First-principles data

Calculations on NaHgCrCl6 in P-31c, no. 163 with r²SCAN+U+rVV10 yield a formation energy of -1.3 eV per atom. Calculations on AcFePuO6 in P312, no. 149 with r²SCAN+U yield an energy above the convex hull of 53 meV atom⁻¹, a crystallographic density D_x of 7.61 g/cm³ and a spin-orbit-corrected formation energy per atom of -2.808 eV per atom. With HSE, we obtain for Bi2CrPaO6 in P1, no. 1 a size of the largest magnetic moment inside any chromium atomic sphere of 2.67 μ_B. Calculations on Li2PtH6 in Fm-3m, no. 225 with r²SCAN yield an average vibrational frequency of the lithium atoms of 220 1/cm, an average vibrational frequency of the platinum atoms of 104 1/cm and an average vibrational frequency of the hydrogen atoms of 1138 1/cm.